| formula | symmetry | system | functional | remark | result |
|---|---|---|---|---|---|
| Na2CdGeSe3S | Cm | - | GGA-PBEsol | - | compression modulus 29 GPa |
| ordered Mg₀.₂₅Cd₀.₅Zn₀.₂₅Te | I-4, tetragonal | lithium replacing zinc (Li_Zn), at the chemical potential limit most favorable to the defect | r²SCAN+rVV10 with HSE06 band edges | - | defect formation energy at the valence band maximum (q = +1) 1.36 eV; defect formation energy at the valence band maximum (q = 0) 1.10 eV; defect formation energy at the valence band maximum (q = -1) 1.20 eV |
| ordered InTe₀.₅Se₀.₅ | P-6m2, hexagonal | - | LDA | - | min. optical phonon freq. at Γ (imag. as negative) 21.98 cm-1 |
| β-(AlₓGa₁₋ₓ)₂O₃ (x = 0.625)/β-(InₓGa₁₋ₓ)₂O₃ (x = 0.125) heterojunction grown on β-Al₀.₂₅Ga₁.₇₅O₃(001) | - | - | a dielectric-dependent hybrid+SOC | this method failed a lab check: barrier for holes | ΔE_v (β-Al₁.₂₅Ga₀.₇₅O₃ relative to β-In₀.₂₅Ga₁.₇₅O₃) -0.217 eV |
| La₂Pt | Pnma, orthorhombic | - | r²SCAN | - | imaginary part of the interband dielectric function at 3 eV 6.8; imaginary part of the interband dielectric function at 5 eV 9.3 |
| Sr2AgCuF8 | P-1 | - | r²SCAN | - | magnetic moment on the silver atom 0.58 Bohr magnetons; magnetic moment on the copper atom -0.76 Bohr magnetons |
| BiNiO(AsO4) | P-1 | - | r²SCAN+U | - | Bi RMS displacement per axis at 0 K 0.031 Å; Ni RMS displacement per axis at 0 K 0.040 Å; As RMS displacement per axis at 0 K 0.035 Å; O RMS displacement per axis at 0 K 0.058 Å |
| RaAu₂Br₆ | Immm, orthorhombic | - | r²SCAN | - | DOS near E_F (about ±0.2 eV) 0.157 states/eV per atom |
| V3Ru4Ga | Pmmm | - | r²SCAN | - | net magnetization 0.17 μB per atom |
| MgCrF₅ | P2₁/c, monoclinic | - | r²SCAN+U | - | unsigned quadrupole coupling constant (QCC) of Cr 16.4 MHz; Cr NQR frequency ν_NQR (highest line) 8.24 MHz |
| CaSc4Rh5 | P4/mmm | - | r²SCAN | - | imaginary part of the interband dielectric function at 3 eV 6.0; imaginary part of the interband dielectric function at 5 eV 12 |
| (010) LaMgB₃O₇ surface | Cmme, orthorhombic | a half-occupied layer of LaO termination above BO, from the bulk band edges | r²SCAN | - | surface IP 5.18 eV |
| CuAgB₂S₂Se₂ | C2, monoclinic | - | HSE | - | calculated energy band gap 2.64 eV |
| stannite-type Cu₂ZnSnS₄ | - | p-type carriers | r²SCAN+SOC | The undoped crystal's own electrons and holes change the coefficient by 10 μV/K or more up to 10¹⁹ per cm³ at 600 K and up to 10²⁰ at 900 K, and the second set's often at heavier doping and lower temperature too. Those values, of which some even have their sign reversed, hang on the gap, and on giving electrons and holes the same relaxation time. r2SCAN usually makes a gap too narrow. HSE06 gives these bands a gap of 1.16 eV | peak thermoelectric power factor per relaxation time at 300 K for a thermopower magnitude of 100 μV/K or more 14 ×10¹⁰ W/(m K² s) |
| InAsS₄ | I-4, tetragonal | - | r²SCAN+rVV10 | - | principal component of the electric field gradient at the indium site 6.25 ×10²¹ V/m²; η_Q(In) 0.00; unsigned quadrupole coupling constant (QCC) of In 117 MHz; In NQR frequency ν_NQR (highest line) 19.5 MHz; principal component of the electric field gradient at the arsenic site 0.38 ×10²¹ V/m²; η_Q(As) 0.00 |
| BiInO₃ | Pna2₁, orthorhombic | - | HSE | - | calculated minimum vertical gap between the valence and conduction bands 4.25 eV |